Calculated properties

| crystal | symmetry | method | remark | result |
|---|---|---|---|---|
| Hg8SeTe7 | P-42m | Stillinger-Weber (force field) | - | unit-cell volume 527.4 Å³; number of atoms in the cell 16 |
| Ba3Rh2Zn4 | #12 | r2SCAN meta-GGA | - | unit-cell volume (18 atoms) 468.7 Å³; volume per atom 26.04 Å³ |
| YAgAs | #187 | optB88-vdW | - | unit-cell volume 65.75 Å³; number of formula units Z 1 |
| CrVO4 | #109 | PBE+U | - | unit-cell volume (24 atoms) 242.6 Å³ |
| NaLiY2Te4 | #74 | r2SCAN meta-GGA | - | unit-cell volume 972.2 Å³; number of formula units Z 4 |
| ZrGeSb | #129 | r2SCAN meta-GGA | - | unit-cell volume 127.3 Å³; number of formula units Z 2 |
| Hf5FeS6 | #162 | r2SCAN meta-GGA | not the ground state | unit-cell volume 200.9 Å³; number of atoms in the cell 12; volume per atom 16.74 Å³ |
| Zn3RuO5 | #194 | r2SCAN meta-GGA | - | unit-cell volume 206.1 Å³; number of atoms in the cell 18 |
| Ti3Fe3Ir3InGa2 | Imm2 | AM05 | - | unit-cell volume 323.3 Å³; number of atoms in the cell 24 |
| ZrTa3N6 | #11 | r2SCAN meta-GGA | - | unit-cell volume 219.2 Å³; number of formula units Z 2; volume per atom 10.96 Å³ |
| HgCdSb | #216 | DFT-LDA | - | unit-cell volume (12 atoms) 310.4 Å³ |
| NpCoSi | #62 | r2SCAN meta-GGA | - | unit-cell volume 198.4 Å³; number of atoms in the cell 12 |
| Ag2CdGeSeSTe2 | #8 | GGA-PBEsol | - | unit-cell volume 437.8 Å³; number of formula units Z 2 |
| ZnPd2Cu | #225 | r2SCAN+rVV10 | - | unit-cell volume (16 atoms) 213.2 Å³; volume per atom 13.32 Å³ |
| Ir5Ni3Ge4 | #25 | r2SCAN meta-GGA | - | unit-cell volume (Z = 1) 162.8 Å³ |
| Rb2Cu2Si8O19 | P21/m | r2SCAN+U | - | unit-cell volume (62 atoms) 948.0 Å³ |